DFT results

- Na₂AgPuBr₆ [P2₁/c]: r2SCAN+U magnetization M 0.50 μ_B/atom
- L12 YPt₃ [Pm3̄m]: r²SCAN magnetization M 0.00 μ_B/atom